{"compound": "monoclinic TaTiBi₃O₉", "space_group": "P2₁, monoclinic", "method": "r2SCAN", "density-of-states mass of conduction electrons [mₑ]": 2.5, "Nc at 300 K [per cm³]": 9.9e+19, "energy separation to the next conduction band [eV]": 0.01, "mh* [mₑ]": 3.5, "mh* (DOS) [mₑ]": 6.0, "effective density of states in the valence band at 300 K [per cm³]": 3.7e+20}
{"compound": "CuHf2S4", "space_group": "Fd-3m", "method": "r2SCAN", "density of states at the Fermi level with spin-orbit coupling [per eV per atom]": 0.36, "E_coh (SOC) [eV atom⁻¹]": 5.46}
{"compound": "monoclinic MoNbO₂", "space_group": "P2₁, monoclinic", "method": "r2SCAN", "magnetic moment [Bohr magnetons per atom]": 0.00}
{"compound": "trigonal Ti₃SeCl₇", "space_group": "P3, trigonal", "method": "r²SCAN+U+rVV10", "maximum phonon frequency [cm^-1]": 385, "highest LO phonon frequency at Γ [cm^-1]": 383, "mean phonon frequency [cm^-1]": 193, "Debye temperature from the mean phonon frequency [K]": 370, "ZPE [meV per atom]": 35.9}
{"compound": "InGaZnO4", "space_group": "P2/m", "system": "N on O's site next to a vacancy of In, an ordered alloy", "method": "HSE06", "remark": "N_O–v_In(+2) may not be converged", "(2+/+) level relative to the valence band maximum [eV]": 2.21, "(2+/+) level's depth below the conduction band minimum [eV]": 0.77}
{"compound": "Ag3OsBr6Cl2", "space_group": "C2/m", "method": "r²SCAN+rVV10", "average Bader charge of Ag [e]": 0.62, "average Bader charge of Os [e]": 1.17, "average Bader charge of Br [e]": -0.33, "average Bader charge of Cl [e]": -0.53}
{"compound": "monoclinic Mg₇Y₃", "space_group": "C2/m, monoclinic", "method": "r2SCAN", "real dielectric function ε1(633 nm)": -5.8, "imaginary permittivity ε″ at 633 nm": 18}
{"compound": "monoclinic Au₅Ag₂Ba₅", "space_group": "C2/m, monoclinic", "method": "r2SCAN", "Fermi-level DOS projected onto Ba 5d orbitals (per eV per Ba atom)": 0.67, "Fermi-level DOS projected onto Ag 4d orbitals (per eV per Ag atom)": 0.021, "Fermi-level DOS projected onto Au 5d orbitals (per eV per Au atom)": 0.035}